Q: What does revTPSS give for CaPd2As3P (space group Imm2, no. 44) (remark: doubtful: it includes the strain energy of another functional's geometry)?
A: The enthalpy of mixing ΔH_mix from the I4/mmm end members CaPd2P4 and CaPd2As4 is 13.25 meV atom⁻¹.